First-principles data

## cubic HgCd7Te8 in F-43m
r2SCAN+rVV10 and r2SCAN results
remark: signs depend on the cell's orientation
piezoelectric strain coefficient (d14): -4.7 pC/N

## triclinic Sr3LaMn2W2O12 in P1
r2SCAN+U and HSE06 results
remark: signs depend on the cell's orientation
piezoelectric strain coefficient (d31): -0.9 pC/N
piezoelectric strain coefficient (d32): 1.1 pC/N
piezoelectric strain coefficient (d33): -0.2 pC/N
piezoelectric strain coefficient (d34): -2.1 pC/N
piezoelectric strain coefficient (d35): 1.2 pC/N
piezoelectric strain coefficient (d36): -1.0 pC/N

## α-TeO2
DFT-r2SCAN results
remark: signs depend on the cell's orientation
piezoelectric strain coefficient (d14): 9.3 pC/N
experiment: piezoelectric coefficient d14 8.1 pC/N (tetragonal, single crystal)

## tetragonal CaYMo2O8 in I-4
r2SCAN+U and HSE06 results
remark: signs depend on the cell's orientation
piezoelectric strain coefficient (d14): -7.8 pC/N
piezoelectric strain coefficient (d15): 0.7 pC/N
piezoelectric strain coefficient (d31): -14.6 pC/N
piezoelectric strain coefficient (d36): 41.0 pC/N

## B2AsP in P-4m2
DFT-r2SCAN results
remark: signs depend on the cell's orientation
piezoelectric strain coefficient (d15): -0.9 pC/N
piezoelectric strain coefficient (d31): -0.5 pC/N

## tetragonal Zn2SnO4 in P4_122
DFT-r2SCAN results
remark: signs depend on the cell's orientation
piezoelectric strain coefficient (d14): 0.7 pC/N

## Nowotny–Juza LiZnAs
DFT-r2SCAN results
remark: signs depend on the cell's orientation
piezoelectric strain coefficient (d14): 13.2 pC/N

## monoclinic Ti3O3N2 in Cm
DFT-r2SCAN results
remark: signs depend on the cell's orientation
piezoelectric strain coefficient (d11): 0.1 pC/N
piezoelectric strain coefficient (d12): 1.7 pC/N
piezoelectric strain coefficient (d13): -0.1 pC/N
piezoelectric strain coefficient (d15): 0.0 pC/N
piezoelectric strain coefficient (d24): 1.1 pC/N
piezoelectric strain coefficient (d26): 4.2 pC/N

## Sc4O4S3 in Amm2
DFT-r2SCAN results
remark: signs depend on the cell's orientation
piezoelectric strain coefficient (d15): -24.4 pC/N
piezoelectric strain coefficient (d24): -62.3 pC/N
piezoelectric strain coefficient (d31): -1.5 pC/N
piezoelectric strain coefficient (d32): -0.1 pC/N
piezoelectric strain coefficient (d33): 0.2 pC/N

## hexagonal Sr3C3Te in P-6m2
DFT-r2SCAN results
remark: signs depend on the cell's orientation
piezoelectric strain coefficient (d22): -27.6 pC/N

## triclinic BaAg2SiTeSe3 in P1
r2SCAN+rVV10 and r2SCAN results
remark: signs depend on the cell's orientation
piezoelectric strain coefficient (d11): 6.1 pC/N
piezoelectric strain coefficient (d12): -4.0 pC/N
piezoelectric strain coefficient (d13): 2.0 pC/N
piezoelectric strain coefficient (d14): 0.3 pC/N
piezoelectric strain coefficient (d15): -1.6 pC/N
piezoelectric strain coefficient (d16): -1.2 pC/N

## orthorhombic Ba2ZnHfS5 in Cmc2_1
r2SCAN+rVV10 and r2SCAN results
remark: signs depend on the cell's orientation
piezoelectric strain coefficient (d15): -1.9 pC/N
piezoelectric strain coefficient (d24): -4.1 pC/N
piezoelectric strain coefficient (d31): -2.1 pC/N
piezoelectric strain coefficient (d32): 1.6 pC/N
piezoelectric strain coefficient (d33): 1.8 pC/N

## orthorhombic LiEuPSe4 in Ama2
PBEsol+U results
remark: signs depend on the cell's orientation
piezoelectric strain coefficient (d15): 24.8 pC/N
piezoelectric strain coefficient (d24): -22.4 pC/N
piezoelectric strain coefficient (d31): 17.7 pC/N
piezoelectric strain coefficient (d32): -14.9 pC/N
piezoelectric strain coefficient (d33): -6.0 pC/N

## monoclinic ZnBeTe2 in Cm
r2SCAN+rVV10 and r2SCAN results
remark: signs depend on the cell's orientation
piezoelectric strain coefficient (d31): -0.5 pC/N
piezoelectric strain coefficient (d32): 0.9 pC/N
piezoelectric strain coefficient (d33): -0.5 pC/N
piezoelectric strain coefficient (d35): 1.4 pC/N

## orthorhombic BaAg2ZrS4 in I222
r2SCAN+rVV10 and r2SCAN results
remark: signs depend on the cell's orientation
piezoelectric strain coefficient (d14): -12.8 pC/N
piezoelectric strain coefficient (d25): -26.7 pC/N
piezoelectric strain coefficient (d36): -8.4 pC/N

## trigonal ZnGaAlF6 in P312
DFT-r2SCAN results
remark: signs depend on the cell's orientation
piezoelectric strain coefficient (d14): 9.5 pC/N
piezoelectric strain coefficient (d22): -11.7 pC/N

## CaB3O5(OH) in Pna21
DFT-r2SCAN results
remark: signs depend on the cell's orientation
piezoelectric strain coefficient (d15): 5.6 pC/N
piezoelectric strain coefficient (d24): -0.3 pC/N
piezoelectric strain coefficient (d31): 0.0 pC/N
piezoelectric strain coefficient (d32): -1.5 pC/N
piezoelectric strain coefficient (d33): 4.9 pC/N

## orthorhombic Y2CrVO8 in F222
r2SCAN+U and HSE06 results
remark: signs depend on the cell's orientation
piezoelectric strain coefficient (d14): -6.5 pC/N
piezoelectric strain coefficient (d25): 0.2 pC/N
piezoelectric strain coefficient (d36): -1.3 pC/N

## monoclinic LuY3O6 in C2
DFT-r2SCAN results
remark: signs depend on the cell's orientation
piezoelectric strain coefficient (d34): 0.5 pC/N
piezoelectric strain coefficient (d36): 0.0 pC/N

## orthorhombic BaFeF4 in Cmc2_1
PBEsol+U results
remark: signs depend on the cell's orientation
piezoelectric strain coefficient (d15): -1.9 pC/N
piezoelectric strain coefficient (d24): 25.8 pC/N
piezoelectric strain coefficient (d31): 3.9 pC/N
piezoelectric strain coefficient (d32): 0.7 pC/N
piezoelectric strain coefficient (d33): -10.2 pC/N

## Cu2SiSe3 in Cmc21
DFT-r2SCAN results
remark: signs depend on the cell's orientation
piezoelectric strain coefficient (d15): 0.8 pC/N
piezoelectric strain coefficient (d24): 3.0 pC/N
piezoelectric strain coefficient (d31): 1.0 pC/N
piezoelectric strain coefficient (d32): -0.6 pC/N
piezoelectric strain coefficient (d33): -1.6 pC/N

## hexagonal Mg2Co3O8 in P6_3mc
r2SCAN+U and HSE06 results
remark: signs depend on the cell's orientation
piezoelectric strain coefficient (d15): 4.2 pC/N
piezoelectric strain coefficient (d31): 0.8 pC/N
piezoelectric strain coefficient (d33): -1.3 pC/N

## monoclinic LaCrSbO6 in Cc
r2SCAN+U and HSE06 results
remark: signs depend on the cell's orientation
piezoelectric strain coefficient (d11): -3.0 pC/N
piezoelectric strain coefficient (d12): 1.0 pC/N
piezoelectric strain coefficient (d13): -1.3 pC/N
piezoelectric strain coefficient (d15): -2.6 pC/N
piezoelectric strain coefficient (d24): 2.1 pC/N
piezoelectric strain coefficient (d26): -3.2 pC/N

## orthorhombic Cu2ZrF8 in I222
r2SCAN and HSE06 results
remark: signs depend on the cell's orientation
piezoelectric strain coefficient (d14): -0.1 pC/N
piezoelectric strain coefficient (d25): -2.5 pC/N
piezoelectric strain coefficient (d36): -0.8 pC/N

## rhombohedral Mg2FeRuO6 in R3
r2SCAN+U and HSE06 results
remark: signs depend on the cell's orientation
piezoelectric strain coefficient (d11): -1.1 pC/N
piezoelectric strain coefficient (d14): -0.4 pC/N
piezoelectric strain coefficient (d15): 13.0 pC/N
piezoelectric strain coefficient (d22): 3.0 pC/N
piezoelectric strain coefficient (d31): -0.8 pC/N
piezoelectric strain coefficient (d33): 5.0 pC/N

## hexagonal SrSnSi3O9 in P-6c2
DFT-r2SCAN results
remark: signs depend on the cell's orientation
piezoelectric strain coefficient (d22): 1.0 pC/N

## hexagonal K3Ta3O6(BO3)2 in P-62m
DFT-r2SCAN results
remark: signs depend on the cell's orientation
piezoelectric strain coefficient (d11): -1.7 pC/N

## orthorhombic MgH4C4O6 in I222
DFT-r2SCAN results
remark: signs depend on the cell's orientation
piezoelectric strain coefficient (d14): -3.7 pC/N
piezoelectric strain coefficient (d25): 3.6 pC/N
piezoelectric strain coefficient (d36): 2.4 pC/N

## benitoite-type BaTiGe3O9
DFT-r2SCAN results
remark: signs depend on the cell's orientation
piezoelectric strain coefficient (d22): -1.1 pC/N

## tetragonal SiO2 in I-42d
DFT-r2SCAN results
remark: signs depend on the cell's orientation
piezoelectric strain coefficient (d14): 2.9 pC/N
piezoelectric strain coefficient (d36): 6.4 pC/N

## c-Zr3N4
DFT-r2SCAN results
remark: signs depend on the cell's orientation
piezoelectric strain coefficient (d14): -8.6 pC/N

## rhombohedral Na3VO3S in R3c
DFT-r2SCAN results
remark: signs depend on the cell's orientation
piezoelectric strain coefficient (d15): -1.7 pC/N
piezoelectric strain coefficient (d22): 2.3 pC/N
piezoelectric strain coefficient (d31): -1.7 pC/N
piezoelectric strain coefficient (d33): 2.7 pC/N